| Compound | Symmetry | lab value | Theory | Result |
|---|---|---|---|---|
| Ca6Pt2N | P21/c | - | r2SCAN | ΔE_hull 23 meV/atom; cohesive energy (E_coh) 4.00 eV per atom; DOS at EF 0.45 per eV per atom; Sommerfeld constant without mass enhancement 9.54 mJ/(mol K²); mass per unit volume 4.63 g/cm³; energy of formation including the spin-orbit interaction -0.796 eV per atom |
| AlPd5Sc | No. 123 | - | r2SCAN | ΔE_hull 73 meV/atom; cohesive energy (E_coh) 4.80 eV per atom; DOS at EF 0.34 per eV per atom; Sommerfeld constant without mass enhancement 5.60 mJ/(mol K²); mass per unit volume 9.00 g/cm³ |
| C15 Laves phase Ru2Gd | - | - | r2SCAN | ΔE_hull 0.0 meV/atom; cohesive energy (E_coh) 5.79 eV per atom; DOS at EF 0.98 per eV per atom; Sommerfeld constant without mass enhancement 6.93 mJ/(mol K²); mass per unit volume 10.96 g/cm³ |
| SnNi4Hf | No. 216 | - | r2SCAN | ΔE_hull 56 meV/atom; cohesive energy (E_coh) 5.06 eV per atom; DOS at EF 0.67 per eV per atom; Sommerfeld constant without mass enhancement 9.48 mJ/(mol K²); mass per unit volume 11.04 g/cm³; energy of formation including the spin-orbit interaction -0.356 eV per atom |
| Pd12Mn3Si | No. 123 | - | r2SCAN | ΔE_hull 61 meV/atom; cohesive energy (E_coh) 4.34 eV per atom; DOS at EF 0.77 per eV per atom; Sommerfeld constant without mass enhancement 29.3 mJ/(mol K²); mass per unit volume 10.4 g/cm³ |
| Au7GaSn2Sb2 | I4/mmm | - | r2SCAN | ΔE_hull 89 meV/atom; cohesive energy (E_coh) 3.21 eV per atom; DOS at EF 0.40 per eV per atom; Sommerfeld constant without mass enhancement 11.3 mJ/(mol K²); mass per unit volume 11.78 g/cm³; energy of formation including the spin-orbit interaction -0.015 eV per atom |
| NiLa2Ba | No. 160 | - | r2SCAN | ΔE_hull 79 meV/atom; cohesive energy (E_coh) 3.72 eV per atom; DOS at EF 0.91 per eV per atom; Sommerfeld constant without mass enhancement 8.60 mJ/(mol K²); mass per unit volume 5.08 g/cm³ |
| In2Eu3P4 | No. 58 | density = 5.836 g/cm³ (orthorhombic, 90 K, calculated from X-ray cell) | r2SCAN+rVV10 | ΔE_hull 0.0 meV/atom; cohesive energy (E_coh) 4.02 eV per atom; DOS at EF 0.14 per eV per atom; Sommerfeld constant without mass enhancement 2.97 mJ/(mol K²); mass per unit volume 6.03 g/cm³ |
| Ga3IrSc | No. 221 | - | r2SCAN | ΔE_hull 20 meV/atom; cohesive energy (E_coh) 4.63 eV per atom; DOS at EF 0.37 per eV per atom; Sommerfeld constant without mass enhancement 4.30 mJ/(mol K²); mass per unit volume 9.20 g/cm³; energy of formation including the spin-orbit interaction -0.696 eV per atom |
| PdY8Ge3Te4 | No. 166 | - | r2SCAN+rVV10 | ΔE_hull 57 meV/atom; cohesive energy (E_coh) 5.18 eV per atom; DOS at EF 0.43 per eV per atom; Sommerfeld constant without mass enhancement 16.3 mJ/(mol K²); mass per unit volume 5.90 g/cm³; energy of formation including the spin-orbit interaction -1.339 eV per atom |
| TiZrCa2As4 | No. 10 | - | r2SCAN | ΔE_hull 13 meV/atom; cohesive energy (E_coh) 4.54 eV per atom; DOS at EF 0.17 per eV per atom; Sommerfeld constant without mass enhancement 3.12 mJ/(mol K²); mass per unit volume 4.86 g/cm³ |
| Al9Ni3La2 | No. 15 | - | r2SCAN | ΔE_hull 90 meV/atom; cohesive energy (E_coh) 4.39 eV per atom; DOS at EF 0.41 per eV per atom; Sommerfeld constant without mass enhancement 13.4 mJ/(mol K²); mass per unit volume 4.92 g/cm³ |